With r2SCAN meta-GGA, we obtain for BCo3Mn [Pm-3m, No. 221] a theoretical density of 7.48 g/cm^3, an E_coh of 4.70 eV/atom and a DOS at EF of 0.506 per eV per atom. Calculations on Ca11La7Os2 [Amm2, No. 38] with r2SCAN meta-GGA yield a theoretical density of 3.73 g/cm^3, an E_coh of 3.38 eV/atom and a DOS at EF of 0.95 per eV per atom. With r2SCAN meta-GGA, we obtain for HPd3Sc [Pm-3m, No. 221] an intrinsic resistivity at 300 K of 30 μΩ cm. With DFT (PBEsol), we obtain for GaAlN2 [P4/mmm] (+2.4% biaxial strain in the (001) plane, other dimensions held) an E_strain of 16.58 meV/atom and a mean in-plane stress (negative in compression) of 11.82 GPa. Calculations on CrTe2Tl [P-3m1, No. 164] with r2SCAN+rVV10 yield a theoretical density of 7.47 g/cm^3, an energy above the convex hull of competing phases of -20 meV/atom, an E_coh of 3.21 eV/atom and a DOS at EF of 0.15 per eV per atom. Calculations on Ga5InP6 [P3m1, No. 156] with DFT (PBE) yield an elastic stiffness constant C13 of 30.27 GPa, an elastic stiffness constant C33 of 166.2 GPa and an elastic stiffness constant C44 of 37.61 GPa. Calculations on Zn on the Ga site (site 3 of 3) in Al4Ga3P7 [R3m, No. 160] (1-in-9 replacement) with SevenNet-l3i5 (machine-learned potential) yield a substitutional energy of 0.4 eV. With r2SCAN meta-GGA, we obtain for pyrochlore cadmium pyroniobate a ΔEf of -2.4 eV/atom. Calculations on Zn(pyrazine)[Pt(CN)4] at −0.4% strain with the DFT code (rVV10) yield a SO2 binding strength of 73.5 kJ/mol, a CO2 binding strength of 44.2 kJ/mol, a pore-limiting diameter (PLD) of 4.0 angstrom and a fractional free volume of 53.6 %. With r2SCAN meta-GGA, we obtain for P2RbSbSe6 [P2_1, No. 4] a magnetic moment of 0.0 μB per atom. Calculations on Au2BrCl [I4_1md, No. 109] with HSE06 hybrid DFT yield a computed E_gap of 2.5 eV. Calculations on C2SiZr [P3m1, No. 156] with DFT (PBEsol) yield a minimum optical phonon frequency ω_min at the Γ point (imaginary modes negative) of 165.6 1/cm.